DFT results

Calculations on RbNiVO$_{4}$ [R$\bar{3}$] with r2SCAN+U yield an energy above the hull (EAH) of 0.0 meV per atom and a mass per unit volume of 3.93 g cm⁻³.

With DFT (r2SCAN), we obtain for YAu2O4 [C2/c] an energy above the hull (EAH) of 35 meV per atom, an E$_{coh}$ per atom of 4.67 eV atom⁻¹, a mass per unit volume of 10.08 g cm⁻³ and a formation energy with SOC of -1.500 eV atom⁻¹.